Computed values

crystal, space group, system, method, result
Mg₂NbPd₃, "P4/mmm, no. 123", -, GGA-PBEsol, lowest optical phonon at the zone centre (negative if imaginary) 82.76 cm⁻¹; resistivity from phonons at 300 K (in the basal plane) 15.05 μΩ cm; resistivity from phonons at 300 K (along c) 13.01 μΩ cm; electrons' mean free path at 300 K 11.05 nm
BaAuZnGa₂, "I4̄m2, no. 119", -, GGA-PBEsol, lowest optical phonon at the zone centre (negative if imaginary) 23.78 cm⁻¹
BaCdCu, P-6m2, -, PET-OMat-S (machine-learned potential), lowest optical phonon at the zone centre (negative if imaginary) 70.26 cm⁻¹
(112̄1) Ca₃La₂Zr₃S₁₂ surface, "P6̄2m, no. 189", -, r²SCAN, surface energy 0.7 J/m2
Na₂NbI₆, "R3̄, no. 148", -, r2SCAN+rVV10, net magnetic moment 0.1 μB/atom
C₁₈H₁₆FNO, "P2₁, no. 4", -, r2SCAN+rVV10, energy above hull 263 meV/atom; cohesive energy 5.06 eV/atom; density 1.40 g/cm³
Sc₄Mg₃Au, "P4/mmm, no. 123", -, r²SCAN, states at the Fermi level per eV per atom of its element (Sc 3d) 0.96; states at the Fermi level per eV per atom of its element (Au 5d) 0.078
LaV3O9, P21/m, "(001) surface, ending in 2 O over VO, from the bulk band edges", r²SCAN, surface electron affinity 5.0 eV